Computed values

Calculations on ScMg2Rh2 (Cmmm) with r2SCAN meta-GGA yield a cell volume (10 atoms) of 179.4 Å³.
With HSE06 hybrid DFT, we obtain for ordered Mg0.5Hg0.5O (R-3m) a conventional cell volume (hexagonal axes, 12 atoms) of 161.9 Å³ and a volume per atom of 13.49 Å³.
Calculations on Y2Se3 (C2/m) with HSE06 hybrid DFT yield a unit-cell volume of 577.6 Å³ and a number of atoms in the cell of 20.
Calculations on Rb2TlPuSe4 (P2/m) with r2SCAN+rVV10 yield a volume of the conventional unit cell (Z = 1) of 250.6 Å³.
Calculations on K4Cl (P-3m1) with DFT (PBE) yield a volume of the conventional unit cell of 286.2 Å³ and a number of formula units Z of 1.
Calculations on Mn4FeGe3 (P-31m) with r2SCAN meta-GGA yield a volume of the conventional unit cell of 221.8 Å³, a number of atoms in the cell of 16 and a volume per atom of 13.86 Å³.
Calculations on Mg3ZnSi2O8 (R-3m) with AM05 yield a cell volume V (hexagonal axes) of 402.8 Å³ and a number of atoms in the cell of 42.
With DFT (PBEsol), we obtain for Ru4Ni (I4/m) a unit cell volume of 128.8 Å³ and a number of atoms in the cell of 10.
With PET-OMat-S (machine-learned potential), we obtain for SnGe4STe4 (Cm) (remark: doubtful) a cell volume of 558.1 Å³ and a number of formula units Z of 2.
Calculations on Fe2AlB2 (Cmmm) with SevenNet-l3i5 (machine-learned potential) yield a cell volume of 92.44 Å³ and a number of formula units Z of 2.
With r2SCAN meta-GGA, we obtain for CaZn6Al (P4/mmm) a volume of the unit cell of 145.0 Å³ and a number of formula units Z of 1.
With r2SCAN+rVV10, we obtain for Tl2GeTe5 (P4/mbm) a cell volume of 1034 Å³ and a number of atoms in the cell of 32.
With PET-OMat-S (machine-learned potential), we obtain for IrO2 (P42/mnm) a conventional cell volume (Z = 2) of 65.82 Å³ and a volume per atom of 10.97 Å³.
Calculations on MoReS4 (Pm) with PBE+D3(BJ) yield a cell volume (Z = 1) of 102.1 Å³.
With r2SCAN meta-GGA, we obtain for NbAuAl (I4mm) a volume of the conventional unit cell of 99.35 Å³ and a number of formula units Z of 2.
Calculations on Cs2Na3LiSbAs (Pm) with PBEsol+D3 yield a volume of the conventional unit cell (8 atoms) of 259.0 Å³ and a volume per atom of 32.37 Å³.
With r2SCAN meta-GGA, we obtain for SnSi4C5 (I-4) a unit cell volume of 225.6 Å³ and a number of formula units Z of 2.
With CHGNet 0.3.0 (machine-learned potential), we obtain for Hf5MoCo4 (P4/mmm) a volume of the unit cell of 162.7 Å³ and a number of formula units Z of 1.
Calculations on Zn2Sb3As (P21/c) with r2SCAN meta-GGA yield a conventional cell volume of 692.2 Å³ and a number of formula units Z of 4.
With r2SCAN meta-GGA, we obtain for TiBiSb (Ima2) a unit-cell volume of 275.3 Å³, a number of formula units Z of 4 and a volume per atom of 22.94 Å³.
Calculations on MgCd2Sn2Te5 (R-3m) with r2SCAN meta-GGA yield a volume of the unit cell (hexagonal axes, 30 atoms) of 882.7 Å³.
With r2SCAN meta-GGA, we obtain for YAlO3 (R-3c) a volume of the conventional unit cell (hexagonal axes) of 303.0 Å³, a number of atoms in the cell of 30 and a volume per atom of 10.10 Å³.
With rVV10, we obtain for NaLiTa2S4 (P-3m1) a cell volume of 136.3 Å³ and a number of atoms in the cell of 8.
Calculations on TbAgOS (P4/nmm) with r2SCAN meta-GGA yield a cell volume V of 137.4 Å³ and a number of formula units Z of 2.
With MACE-MPA-0 (machine-learned potential), we obtain for Ca3SnTi2O9 (Cmmm) a volume of the unit cell of 369.8 Å³, a number of atoms in the cell of 30 and a volume per atom of 12.32 Å³.
Calculations on MnVTe2 (P-3m1) with r2SCAN+rVV10 yield a cell volume V (Z = 1) of 93.24 Å³.
With r2SCAN+D4, we obtain for B2S2O9 (C2) a conventional cell volume of 275.6 Å³ and a number of atoms in the cell of 26.
With HSEsol, we obtain for Y5Pb3 (P63/mcm) a unit cell volume (Z = 2) of 455.2 Å³.
Calculations on MoIrNiZn (I-4m2) with HSE06 hybrid DFT yield a unit cell volume of 106.1 Å³ and a number of formula units Z of 2.
With r2SCAN meta-GGA, we obtain for AgIn(SeO4)2 (C2/m) a unit cell volume of 350.2 Å³ and a number of atoms in the cell of 24.
Calculations on Al2RuFeO6 (R3) with DFT (PBEsol) (remark: doubtful) yield a unit cell volume (hexagonal axes) of 280.8 Å³ and a number of atoms in the cell of 30.
Calculations on B1 NaH with DFT (PBE) yield a unit cell volume of 113.0 Å³ and a number of formula units Z of 4.